First-principles data

Compound & Space group & Case & Theory & Lattice contribution to the thermal conductivity along a within one grain of size 100 nm [W/m-K] & Lattice thermal conductivity along the b axis within a single 100 nm grain [W/m-K] & κL along c in a single 100 nm grain [W/m-K] \\
\hline
Ba2CdBr6 & P21/c & at 300 K & r²SCAN+rVV10 & 0.49 & 0.56 & 0.52 \\